Simulation summary

orthorhombic NiZrN2 [Cmcm, no. 63] was studied in r2SCAN, where its volume of the conventional unit cell (16 atoms) equals 174.4 Å³.

Within PBEsol, Mn2Ir2Co2GaSi [P-4m2] is found to have a volume of the conventional unit cell of 98.70 Å³, a number of formula units Z of 1 and a volume per atom of 12.34 Å³.

Within PET-OMAD-S+D3(BJ) (machine-learned potential), indium monoantimonide-I is found to have a volume of the conventional unit cell of 266.7 Å³ and a number of formula units Z of 4.

rhombohedral CdHgSeTe [R3m, no. 160] was studied in rSCAN, where its volume of the conventional unit cell (hexagonal axes) equals 387.5 Å³ and its number of atoms in the cell equals 12.

rhombohedral Fe2CuNi [R-3m, no. 166] was studied in PBEsol, where its volume of the conventional unit cell (hexagonal axes, 12 atoms) equals 132.2 Å³ and its volume per atom equals 11.02 Å³.

Within SevenNet-0 (machine-learned potential), monoclinic Rb3NaLi4O4 [Pm, no. 6] is found to have a volume of the conventional unit cell of 206.1 Å³, a number of formula units Z of 1 and a volume per atom of 17.17 Å³.

Within PET-OMat-S (machine-learned potential), TaIrGe [P-42m] is found to have a volume of the conventional unit cell (Z = 4) of 223.8 Å³.

Within r2SCAN, cubic Mo3AlC3 [Pm-3m, no. 221] is found to have a volume of the conventional unit cell of 77.07 Å³ and a number of atoms in the cell of 7.

HgZnS2 [Pmc21] was studied in vdW-DF-C09, where its volume of the conventional unit cell (8 atoms) equals 180.5 Å³.

AlB2-type yttrium diboride was studied in LDA, where its volume of the conventional unit cell equals 34.55 Å³ and its number of atoms in the cell equals 3.

Within r2SCAN, LiNb8O10 [Pmm2] is found to have a volume of the conventional unit cell of 448.4 Å³, a number of formula units Z of 2 and a volume per atom of 11.80 Å³.

orthorhombic Mg3Au2Cu [Cmmm, no. 65] was studied in r2SCAN, where its volume of the conventional unit cell equals 201.3 Å³ and its number of atoms in the cell equals 12.

triclinic In3Ga3PAs5 [P1, no. 1] was studied in PBEsol, where its volume of the conventional unit cell (12 atoms) equals 298.2 Å³.

Within r2SCAN+rVV10, VSb2I2 [R-3m] is found to have a volume of the conventional unit cell (hexagonal axes) of 991.8 Å³, a number of atoms in the cell of 30 and a volume per atom of 33.06 Å³.

Within PBEsol, tetragonal Tl5Te3 [I4/mcm, no. 140] is found to have a volume of the conventional unit cell (Z = 4) of 980.8 Å³.

Within r2SCAN, orthorhombic Sc5Re8Si12 [Amm2, no. 38] is found to have a volume of the conventional unit cell of 1486 Å³ and a number of formula units Z of 4.

Zn2InSb2 [P-3m1] was studied in PET-OMat-S (machine-learned potential), where its volume of the conventional unit cell (Z = 1) equals 131.0 Å³.

Within r2SCAN, orthorhombic Sc3PtIn2 [Cmmm, no. 65] is found to have a volume of the conventional unit cell of 500.4 Å³ and a number of formula units Z of 4.

Within r2SCAN, monoclinic Mg3Ga2Se6 [C2, no. 5] is found to have a volume of the conventional unit cell of 570.2 Å³, a number of atoms in the cell of 22 and a volume per atom of 25.92 Å³.

Within MACE-MPA-0 (machine-learned potential), monoclinic Ag2Sb2MnSe6 [C2/m, no. 12] is found to have a volume of the conventional unit cell of 540.5 Å³ and a number of formula units Z of 2.

Mg5ZnS2Se2Te2 [P1] was studied in r2SCAN, where its volume of the conventional unit cell (Z = 1) equals 318.6 Å³ and its volume per atom equals 26.55 Å³.

Within r2SCAN+rVV10, TlSn2Br5 [I4/mcm] is found to have a volume of the conventional unit cell of 979.5 Å³ and a number of formula units Z of 4.

Mg3Ag4Al2 [C2/m] was studied in r2SCAN, where its volume of the conventional unit cell (18 atoms) equals 321.8 Å³.

tetragonal Ca3BN3 [P4/mmm, no. 123] was studied in r2SCAN0, where its volume of the conventional unit cell (Z = 1) equals 101.7 Å³.